DFT (r2SCAN) run on AuPdCa2N (space group P4/mmm, tetragonal) finished: absorption cross section per particle volume (C_abs/V) for a small sphere immersed in water, 400 to 700 nm = 24 μm²/μm³, absorption cross section per particle volume (C_abs/V) for a small sphere immersed in water, 700 to 1350 nm = 4.4 μm²/μm³
r2SCAN+rVV10 run on La2SrP (space group R-3m, rhombohedral) finished: absorption cross section per particle volume (C_abs/V) for a small sphere immersed in water, 400 to 700 nm = 25 μm²/μm³, absorption cross section per particle volume (C_abs/V) for a small sphere immersed in water, 700 to 1350 nm = 10 μm²/μm³
DFT (r2SCAN) run on AlAuMgSc (space group F-43m, cubic) finished: absorption cross section per particle volume (C_abs/V) for a small sphere immersed in water, 400 to 700 nm = 17 μm²/μm³, absorption cross section per particle volume (C_abs/V) for a small sphere immersed in water, 700 to 1350 nm = 6.2 μm²/μm³
DFT (r2SCAN) run on Co3TiB2 (space group P6/mmm, hexagonal) finished: absorption cross section per particle volume (C_abs/V) for a small sphere immersed in water, 400 to 700 nm = 14 μm²/μm³, absorption cross section per particle volume (C_abs/V) for a small sphere immersed in water, 700 to 1350 nm = 3.8 μm²/μm³